First-principles data

1. Sc0.733Np0.267N [Fm-3m], random alloy: r²SCAN ⟨d_NN(Sc–N)⟩ 2.30 Å, ⟨d_NN(Np–N)⟩ 2.37 Å
2. Ti₀.₃₈₁Sn₀.₆₁₉O₂ [P4₂/mnm, no. 136], random mixed crystal: r²SCAN ⟨d_NN(Sn–O)⟩ 2.06 Å, ⟨d_NN(Ti–O)⟩ 1.98 Å
3. Hf1.5Ti1.5Ni20B6 [Fm-3m], random alloy: r²SCAN ⟨d_NN(Hf–Ni)⟩ 2.54 Å, ⟨d_NN(Hf–B)⟩ 2.81 Å, ⟨d_NN(Ti–Ni)⟩ 2.48 Å, ⟨d_NN(Ti–B)⟩ 2.81 Å
4. Mo₀.₁₂₅Al₀.₈₇₅P [F4̄3m, no. 216], random mixed crystal: r²SCAN ⟨d_NN(Al–P)⟩ 2.37 Å, ⟨d_NN(Mo–P)⟩ 2.43 Å
5. CaV0.25Mn0.75O3 [Pnma], random alloy: r²SCAN+U ⟨d_NN(V–O)⟩ 1.90 Å, ⟨d_NN(Mn–O)⟩ 1.93 Å
6. Sr₀.₆₅Ca₀.₃₅MoO₄ [I4₁/a, no. 88], random mixed crystal: r²SCAN ⟨d_NN(Ca–O)⟩ 2.50 Å, ⟨d_NN(Sr–O)⟩ 2.58 Å
7. ZrTeS [P-3m1], random alloy: r²SCAN+rVV10 ⟨d_NN(Zr–Te)⟩ 2.91 Å, ⟨d_NN(Zr–S)⟩ 2.57 Å